DFT results

Task: estimate the r2SCAN result for ScGaAl2O6 (C2/c) (at 600 K).
Answer: a-axis lattice thermal conductivity 3.8 W m-1 K-1, lattice thermal conductivity κ_l in the b direction 4.0 W m-1 K-1 and κ_L along c 6.1 W m-1 K-1